DyNi2P2 (I4/mmm)
functional: DFT-r2SCAN
Dy 5d PDOS at E<sub>F</sub> (states/eV/Dy atom): 0.28
Ni 3d PDOS at E<sub>F</sub> (states/eV/Ni atom): 0.37
P 3p PDOS at E<sub>F</sub> (states/eV/P atom): 0.18

Ga<sub>7</sub>Cu<sub>4</sub>La<sub>3</sub> (C2/m)
functional: DFT-r2SCAN
La 5d PDOS at E<sub>F</sub> (states/eV/La atom): 0.75
La 4f PDOS at E<sub>F</sub> (states/eV/La atom): 0.084
Cu 3d PDOS at E<sub>F</sub> (states/eV/Cu atom): 0.12
Ga 4s PDOS at E<sub>F</sub> (states/eV/Ga atom): 0.040
Ga 4p PDOS at E<sub>F</sub> (states/eV/Ga atom): 0.39

Pt<sub>9</sub>Mn<sub>2</sub>Ta (P4/mmm)
functional: DFT-r2SCAN
Ta 5d PDOS at E<sub>F</sub> (states/eV/Ta atom): 0.44
Mn 3d PDOS at E<sub>F</sub> (states/eV/Mn atom): 0.22
Pt 5d PDOS at E<sub>F</sub> (states/eV/Pt atom): 0.73

Sr3Hg2Sb4 (C2/m)
functional: r2SCAN+rVV10
Sr 4d PDOS at E<sub>F</sub> (states/eV/Sr atom): 0.097
Hg 5d PDOS at E<sub>F</sub> (states/eV/Hg atom): 0.011
Sb 5s PDOS at E<sub>F</sub> (states/eV/Sb atom): 0.010
Sb 5p PDOS at E<sub>F</sub> (states/eV/Sb atom): 0.18

RhIrCuGa (F-43m)
functional: DFT-r2SCAN
Rh 4d PDOS at E<sub>F</sub> (states/eV/Rh atom): 1.11
Ir 5d PDOS at E<sub>F</sub> (states/eV/Ir atom): 1.22
Cu 3d PDOS at E<sub>F</sub> (states/eV/Cu atom): 0.68
Ga 4s PDOS at E<sub>F</sub> (states/eV/Ga atom): 0.030
Ga 4p PDOS at E<sub>F</sub> (states/eV/Ga atom): 0.13

Sr2ScPt3As4 (P-4m2)
functional: DFT-r2SCAN
Sr 4d PDOS at E<sub>F</sub> (states/eV/Sr atom): 0.13
Sc 3d PDOS at E<sub>F</sub> (states/eV/Sc atom): 0.47
Pt 5d PDOS at E<sub>F</sub> (states/eV/Pt atom): 0.28
As 4s PDOS at E<sub>F</sub> (states/eV/As atom): 0.026
As 4p PDOS at E<sub>F</sub> (states/eV/As atom): 0.25

NiAs-type CoAs
functional: DFT-r2SCAN
Co 3d PDOS at E<sub>F</sub> (states/eV/Co atom): 0.68
As 4s PDOS at E<sub>F</sub> (states/eV/As atom): 0.026
As 4p PDOS at E<sub>F</sub> (states/eV/As atom): 0.24

InRu<sub>6</sub>Ta<sub>5</sub> (P2/m)
functional: DFT-r2SCAN
Ta 5d PDOS at E<sub>F</sub> (states/eV/Ta atom): 0.65
Ru 4d PDOS at E<sub>F</sub> (states/eV/Ru atom): 0.59
In 5s PDOS at E<sub>F</sub> (states/eV/In atom): 0.021
In 5p PDOS at E<sub>F</sub> (states/eV/In atom): 0.21

AgCaP (P-62m)
functional: DFT-r2SCAN
Ca 3d PDOS at E<sub>F</sub> (states/eV/Ca atom): 0.001
Ag 4d PDOS at E<sub>F</sub> (states/eV/Ag atom): 0.001
P 3p PDOS at E<sub>F</sub> (states/eV/P atom): 0.004

Bi<sub>3</sub>Pd<sub>13</sub> (Amm2)
functional: DFT-r2SCAN
Pd 4d PDOS at E<sub>F</sub> (states/eV/Pd atom): 0.35
Bi 6s PDOS at E<sub>F</sub> (states/eV/Bi atom): 0.059
Bi 6p PDOS at E<sub>F</sub> (states/eV/Bi atom): 0.33

Ce3Ni2Sn7 (Cmmm)
functional: DFT-r2SCAN
Ce 5d PDOS at E<sub>F</sub> (states/eV/Ce atom): 0.39
Ce 4f PDOS at E<sub>F</sub> (states/eV/Ce atom): 0.53
Ni 3d PDOS at E<sub>F</sub> (states/eV/Ni atom): 0.31
Sn 5s PDOS at E<sub>F</sub> (states/eV/Sn atom): 0.038
Sn 5p PDOS at E<sub>F</sub> (states/eV/Sn atom): 0.18

Co2GeAs (P21/c)
functional: DFT-r2SCAN
Co 3d PDOS at E<sub>F</sub> (states/eV/Co atom): 0.29
Ge 4s PDOS at E<sub>F</sub> (states/eV/Ge atom): 0.015
Ge 4p PDOS at E<sub>F</sub> (states/eV/Ge atom): 0.082
As 4s PDOS at E<sub>F</sub> (states/eV/As atom): 0.017
As 4p PDOS at E<sub>F</sub> (states/eV/As atom): 0.085

Zn<sub>4</sub>Cu<sub>7</sub>Pt (P-1)
functional: DFT-r2SCAN
Pt 5d PDOS at E<sub>F</sub> (states/eV/Pt atom): 0.33
Cu 3d PDOS at E<sub>F</sub> (states/eV/Cu atom): 0.10
Zn 3d PDOS at E<sub>F</sub> (states/eV/Zn atom): 0.008

Pd<sub>3</sub>CaGe (P4mm)
functional: DFT-r2SCAN
Ca 3d PDOS at E<sub>F</sub> (states/eV/Ca atom): 0.13
Pd 4d PDOS at E<sub>F</sub> (states/eV/Pd atom): 0.13
Ge 4s PDOS at E<sub>F</sub> (states/eV/Ge atom): 0.033
Ge 4p PDOS at E<sub>F</sub> (states/eV/Ge atom): 0.31

ZnRhCa<sub>2</sub> (Amm2)
functional: DFT-r2SCAN
Ca 3d PDOS at E<sub>F</sub> (states/eV/Ca atom): 0.26
Rh 4d PDOS at E<sub>F</sub> (states/eV/Rh atom): 0.37
Zn 3d PDOS at E<sub>F</sub> (states/eV/Zn atom): 0.007

Ir<sub>2</sub>Rh<sub>9</sub>Ni (P4/mmm)
functional: DFT-r2SCAN
Ni 3d PDOS at E<sub>F</sub> (states/eV/Ni atom): 1.07
Rh 4d PDOS at E<sub>F</sub> (states/eV/Rh atom): 1.05
Ir 5d PDOS at E<sub>F</sub> (states/eV/Ir atom): 1.08